La2NiZnGe4 [Amm2, orthorhombic] was studied in r²SCAN, where its unit-cell volume equals 324.2 Å³ and its number of atoms in the cell equals 16.
Within LDA, MgSn8 [I4/mmm, tetragonal] is found to have a unit-cell volume of 455.2 Å³ and a number of atoms in the cell of 18.
Within r²SCAN, Zr2HfTiO8 [P1, triclinic] is found to have a unit-cell volume (12 atoms) of 136.4 Å³.
In2Al2AsN3 [P3m1] was studied in LDA, where its unit-cell volume (Z = 1) equals 120.8 Å³.
Within r2SCAN+U, Zn5Co2O8 [R3m, rhombohedral] is found to have a unit-cell volume (hexagonal axes) of 503.5 Å³ and a number of formula units Z of 3.
La4BiP2Te [P2/m, monoclinic] was studied in HSE12s, where its unit-cell volume (8 atoms) equals 248.8 Å³ and its volume per atom equals 31.11 Å³.
Within vdW-DF, BaMgAu2Zn [F222, orthorhombic] is found to have a unit-cell volume (20 atoms) of 521.0 Å³ and a volume per atom of 26.05 Å³.
Ag2Al2S3O [Pc, monoclinic] was studied in r²SCAN, where its unit-cell volume equals 305.6 Å³, its number of atoms in the cell equals 16 and its volume per atom equals 19.10 Å³.
Within HSE06, KBrF2 [R-3m, rhombohedral] is found to have a unit-cell volume (hexagonal axes) of 294.6 Å³ and a number of formula units Z of 3.
Within r2SCAN+rVV10, NaSrNi2N2 [Pmmm, orthorhombic] is found to have a unit-cell volume (6 atoms) of 94.38 Å³.
ZrSe2 [Pca2_1, orthorhombic] was studied in r²SCAN, where its unit-cell volume (12 atoms) equals 280.4 Å³ and its volume per atom equals 23.36 Å³.
Within r²SCAN, Li4ZnIrO6 [C2/m, monoclinic] is found to have a unit-cell volume (Z = 2) of 212.9 Å³ and a volume per atom of 8.870 Å³.